Calculated properties

At the RPBE level, hcp magnesium shows a unit cell volume of 47.19 Å³ and a number of atoms in the cell of 2.
At the GGA-PBE level, TmHg (Pm3̄m) shows a unit cell volume of 49.60 Å³ and a number of formula units Z of 1.
According to GGA-PBE, tantalum nitride (P6₃mc) has a unit cell volume of 52.62 Å³ and a number of formula units Z of 2.
At the r²SCAN level, PdPtSe₂ (P4₂/m) shows a unit cell volume (16 atoms) of 318.9 Å³.
According to HSE06+D3, MgTeO4 (P21/c) has a unit cell volume (12 atoms) of 130.0 Å³.
At the PET-OMat-S (machine-learned potential) level, Mg2Y2Rh4SnSi3 (Cm) shows a unit cell volume of 427.6 Å³, a number of atoms in the cell of 24 and a volume per atom of 17.82 Å³.
At the GGA-PBEsol level, Cu₃AgSb₄S₈ (Pm) shows a unit cell volume of 329.7 Å³ and a number of formula units Z of 1.
According to MACE-MPA-0 (machine-learned potential), Sc4GeSe2O (P2/m) has a unit cell volume (Z = 1) of 146.5 Å³ and a volume per atom of 18.31 Å³.
According to PET-OMat-S (machine-learned potential), In₂FeRuGa₂ (Amm2) has a unit cell volume (12 atoms) of 205.7 Å³.
According to PBE+U, lithium niobate-type magnesium titanate has a unit cell volume (hexagonal axes, Z = 6) of 319.7 Å³.
At the GGA-PBEsol level, Zr₅ScGaTe₂ (Amm2) shows a unit cell volume (18 atoms) of 380.5 Å³ and a volume per atom of 21.14 Å³.
At the SevenNet-l3i5 (machine-learned potential) level, H₄NCl phase III shows a unit cell volume (6 atoms) of 58.11 Å³.